I4/mmm Ba2ZnN2(001) on I-4 ZnAl2Te4(100) by r²SCAN+rVV10 with HSE06 band edges => VBM of the film relative to the substrate 1.25 eV, CBM of the film relative to the substrate 0.241 eV
P6̄m2 GaSe (0001)/I4₁/amd TiO₂ (101) heterojunction by r²SCAN+rVV10 with HSE06 band edges => VBM of the film relative to the substrate 2.96 eV, CBM of the film relative to the substrate 1.14 eV
P6₃/m AcCl₃ (112̄0)/P4̄m2 CdZnTe₂ (100) [zincblende (110)] heterojunction by r²SCAN+rVV10 with HSE06 band edges => VBM of the film relative to the substrate -3.33 eV, CBM of the film relative to the substrate 1.42 eV
I4/mmm Sr₃Ti₂O₇ (001)/P4̄m2 AlInAs₂ (001) [zincblende (100)] heterojunction by r²SCAN+rVV10 with HSE06 band edges => VBM of the film relative to the substrate -2.60 eV, CBM of the film relative to the substrate -0.54 eV
Pmn2₁ AgCd₂GaS₄ (110)/P6₃mc ZnO (101̄0) heterojunction by r²SCAN+rVV10 with HSE06 band edges => VBM of the film relative to the substrate 0.87 eV, CBM of the film relative to the substrate 0.57 eV
Fd3̄m ZnAl₂O₄ (100)/C2/m Al₂O₃ (100) heterojunction by r²SCAN+rVV10 with HSE06 band edges => VBM of the film relative to the substrate -2.17 eV, CBM of the film relative to the substrate -2.77 eV
P6₃/mmc Sc₂O₂S (0001)/Fddd Ag₂SeO₄ (001) heterojunction by r²SCAN+rVV10 with HSE06 band edges => VBM of the film relative to the substrate 0.86 eV, CBM of the film relative to the substrate 2.07 eV
R3̄c AlF₃ (011̄2)/Cmc2₁ Ge₂ON₂ (010) heterojunction by r²SCAN+rVV10 with HSE06 band edges => VBM of the film relative to the substrate -3.47 eV, CBM of the film relative to the substrate 2.82 eV
Fm3̄m PbSe (110)/F4̄3m InAs (110) heterojunction by r²SCAN+rVV10 with HSE06 band edges => VBM of the film relative to the substrate 0.10 eV
Pnma MoO₃ (100)/P4/nmm SnO (001) heterojunction, lattice match 2 by r²SCAN+rVV10 with HSE06 band edges => VBM of the film relative to the substrate -2.53 eV, CBM of the film relative to the substrate 0.429 eV
Fm3̄m K₂SnCl₆ (100)/Pnma SrCO₃ (101) heterojunction by r²SCAN+rVV10 with HSE06 band edges => VBM of the film relative to the substrate -0.655 eV, CBM of the film relative to the substrate -3.36 eV
P4/nmm CaHBr(001) on F-43m CdSe(100) by r²SCAN+rVV10 with HSE06 band edges => VBM of the film relative to the substrate -1.98 eV, CBM of the film relative to the substrate 1.78 eV